Calculated properties

Calculations on PtLa$_2$P$_2$ (space group No. 194) with r²SCAN yield a B$_0$ of 101 GPa.

With r²SCAN, we obtain for ordered W$_{0.5}$Mo$_{0.5}$ (space group No. 67) an elastic stiffness C44 of 172 GPa, an elastic stiffness C55 of 127 GPa and an elastic stiffness C66 of 130 GPa.

With HSE06, we obtain for Mo$_2$Sc$_3$LuN$_6$ (space group No. 21) a mean AM spin splitting at the HSE06 level of 0.042 eV.

With GGA-PBEsol, we obtain for FeCs$_2$F$_5$ (space group No. 123) a B$_0$ of 24 GPa.

With r²SCAN on a learned potential's paths, we obtain for iridium vacancy diffusion in CuAu-I-type IrMn (path: the easiest) a migration barrier E$_m$ of 2.46 eV.

With PBEsol+D3(BJ)-ATM, we obtain for ordered MgSe$_{0.75}$Te$_{0.25}$ (space group No. 8) (-1% uniaxial strain parallel to [010]) an average ε$_∞$ of 5.027 and a directionally averaged long-wavelength refractive index of 2.242.

With r²SCAN, we obtain for Zr2Rh2Sn (space group P4/mbm) a 4d-projected local density of states at the Fermi level per eV per zirconium atom of 0.58, a 4d-projected local density of states at the Fermi level per eV per rhodium atom of 0.29, a 5s-projected local density of states at the Fermi level per eV per tin atom of 0.031 and a 5p-projected local density of states at the Fermi level per eV per tin atom of 0.22.

With r²SCAN, we obtain for PtPd$_2$Ni (space group No. 99) an imaginary part of the interband dielectric function at 0.5 eV of 132, an imaginary part of the interband dielectric function at 0.75 eV of 70, an imaginary part of the interband dielectric function at 1 eV of 46, an imaginary part of the interband dielectric function at 1.25 eV of 32, an imaginary part of the interband dielectric function at 1.5 eV of 28 and an imaginary part of the interband dielectric function at 2 eV of 17.